compound	symmetry	theory	Debye average elastic wave velocity (vm) [km s⁻¹]	maximum speed of sound in any direction [km s⁻¹]	lowest elastic wave velocity along any direction [km s⁻¹]	longitudinal acoustic impedance of the polycrystalline aggregate [MRayl]	Cahill minimum thermal conductivity κ_min at 300 K [W/(m K)]
Sm2SiO4Se	Pbcm	r2SCAN meta-GGA	3.43	5.69	2.82	36.3	0.95